Computed values

compound; space group; functional; bulk elastic modulus [GPa]
NaScB2O5; P21/c; r2SCAN meta-GGA; 71